| formula | symmetry | system | functional | remark | result |
|---|---|---|---|---|---|
| Ta2WRh intermetallic | P4/mmm | - | r2SCAN | - | ε″ (interband, 0.5 eV) 51; ε″ (interband, 0.75 eV) 46; ε″ (interband, 1 eV) 33; ε″ (interband, 1.25 eV) 35; ε″ (interband, 1.5 eV) 33; ε″ (interband, 2 eV) 50 |
| Pm-3m YAg(111) on P-3m1 CaMg2Sb2(10-11) | - | - | r2SCAN+rVV10 | - | closest atomic contact across the interface 2.64 Å; interface dipole 0.25 eV |
| Sc2TiNiCu2Al3 | Amm2 | - | r2SCAN | - | colour parameter L* 79; a* value 0.00; CIE 1976 b* coordinate 6; CIE 1976 a,b chroma 6 |
| PtSeS | P2_1/m | - | r2SCAN and r2SCAN+rVV10 | - | high-frequency dielectric constant ε_∞ 17.5; ionic contribution to the dielectric constant 1.38; index of refraction 4.19; birefringence 0.994; normal-incidence reflectivity from ε_∞ 0.377; electronic polarizability 12.2 Å³ per formula unit |
| La2Pd2PBiO2 | P4mm | P = 5 GPa | HSE06 | - | calculated bandgap energy 0.0 eV |
| hexagonal NbN (10-10)/monoclinic Ag2SiS3 (001) stack | - | - | r2SCAN+rVV10 | this method failed a lab check: work of separation | W_sep 0.505 J m-2 |
| indium tin selenide (In4SnSe7) | Pmn2_1 | - | r2SCAN+rVV10 | - | cell volume per atom 31 Å³/atom |
| Sc8As3PS4 | R-3m | - | r2SCAN | metallic, and in good metals electrons carry most of the heat | Pugh's ductility index (B/G) 1.45; speed of sound (longitudinal) 6.77 km s⁻¹; shear-wave speed c_s 4.06 km s⁻¹; mean acoustic wave velocity 4.49 km s⁻¹; θ_Debye 501 K; minimum lattice thermal conductivity 1.2 W/(m K) |
| R-3m LiPb(10-11) on Pnma GeS(001) | - | - | r2SCAN+rVV10 | - | closest atomic contact across the interface 2.33 Å; interface dipole -1.49 eV |
| Th3P4-type Zr3N4 | - | Zr self-interstitial (Zr_i) | r2SCAN with HSE06 band edges | further charges may be stable | ZPL energy for hole capture by the +2 charge state 0.84 eV; reorganization energy for hole capture by the q = +2 defect 0.34 eV; ⟨ħω⟩ (h⁺ capture, initial q = +2) 59 meV; classical hole capture barrier from the configuration coordinate diagram (initial charge +2) 0.18 eV; emission peak energy for radiative hole capture in charge state +2 0.50 eV; emission FWHM at room temperature for hole capture in charge state +2 0.37 eV |
| Li3NbS2Se2 | Cmm2 | - | PBEsol+DMFT | - | maximum long-time d-shell magnetic moment in the paramagnetic phase 0.026 μ_B; highest instantaneous on-site magnetic moment of the d electrons 1.661 μ_B |
| Ba4Ga2Te2S5 | P4/mbm | absolute temperature 300 K | r2SCAN+rVV10 | - | lattice thermal conductivity along the a axis 1.8 W/(m K); phonon thermal conductivity along b 1.8 W/(m K); κ_ph ∥ c 2.2 W/(m K) |